Simulation summary

hexagonal AsCHfNb in P6$_{3}$mc, No. 186 was studied in r2SCAN, where its average volume per atom equals 15 Å^3/atom.
Within r2SCAN, hexagonal SbSc$_{2}$Te in P6$_{3}$/mmc, No. 194 is found to have an average volume per atom of 26 Å^3/atom.
trigonal copper magnesium molybdenum nitride CuMgMo$_{2}$N$_{3}$ in P3m1, No. 156 was studied in r2SCAN, where its average volume per atom equals 10 Å^3/atom.
La6BiSe12 in R-3 was studied in r2SCAN, where its average volume per atom equals 31 Å^3/atom.